Ni2MgO4 (C2/m), Zn replacing Ni (Zn_Ni) (site 1 of 3), 1 in 8 | r2SCAN+rVV10 (remark: doubtful: the average over energy may be far from the value at the Fermi level itself, and can even change the other way) | D(E) averaged from about 0.4 eV below to about 0.4 eV above EF: 0.163 states/eV per atom
Co2Sc7Te2 (Imm2) | r2SCAN meta-GGA | ⟨V_Bader⟩(Sc): 13.9 Å3 | ⟨V_Bader⟩(Co): 32.7 Å3 | ⟨V_Bader⟩(Te): 35.9 Å3
AlCu3Ca2Si4 (P-4m2) | r2SCAN meta-GGA | maximum ρλ over the transport axes: 85.3 ×10⁻¹⁶ Ω m²
CoMnCrGe (F-43m) | r2SCAN meta-GGA | Cr 3d partial density of states at the Fermi level per eV per Cr atom: 0.48 | Mn 3d partial density of states at the Fermi level per eV per Mn atom: 0.061 | Co 3d partial density of states at the Fermi level per eV per Co atom: 0.30 | Ge 4s partial density of states at the Fermi level per eV per Ge atom: 0.014 | Ge 4p partial density of states at the Fermi level per eV per Ge atom: 0.11
BiAg3Se4 (110) (C2/m) | r2SCAN meta-GGA | electron work function: 5.33 eV
In5AgTe8 (C2) | r2SCAN+rVV10 | ⟨V_Bader⟩(Ag): 25.2 Å3 | ⟨V_Bader⟩(In): 24.7 Å3 | ⟨V_Bader⟩(Te): 42.6 Å3
Fe2Ir3Zn (P4/mmm) | r2SCAN meta-GGA | shear elastic modulus: 105 GPa | Young modulus: 275 GPa | Poisson's ratio ν: 0.31 | mass density: 15.4 g/cm^3 | K: 244 GPa | universal anisotropy: 0.87
HoBi2O4Br (P4/mmm), holes | HSE06 hybrid DFT | Seebeck coefficient at 300 K and a carrier concentration of 1e+18 cm⁻³: 557 μV/K | Seebeck coefficient at 300 K and a carrier concentration of 1e+19 cm⁻³: 360 μV/K | Seebeck coefficient at 300 K and a carrier concentration of 1e+20 cm⁻³: 176 μV/K | Seebeck coefficient at 300 K and a carrier concentration of 1e+21 cm⁻³: 66 μV/K
BaCrF6 (C2/m), neutral Ba vacancy, Ba-rich | r2SCAN+U | E_f: 12.88 eV
NaNd2IrO6 (P21/c) | HSE06 hybrid DFT | clamped-ion dielectric permittivity ε(∞): 4.80 | index of refraction: 2.19 | refractive index anisotropy (Δn): 0.135 | sub-bandgap reflectance: 0.139 | electronic polarisability: 17.3 Å³ per formula unit
Ba4FeTaO8 (Cmmm), at 600 K | r2SCAN+U | lattice thermal conductivity κL in the a direction: 2.6 W m⁻¹ K⁻¹ | lattice thermal conductivity κl in the b direction: 1.9 W m⁻¹ K⁻¹ | κ_lat (c axis): 2.5 W m⁻¹ K⁻¹
fluorite CdF2 | G0W0 with the Bethe-Salpeter equation (from r2SCAN) | G0W0-BSE energy of the first direct exciton: 6.45 eV | calculated binding energy of the exciton associated with the optical gap: 0.75 eV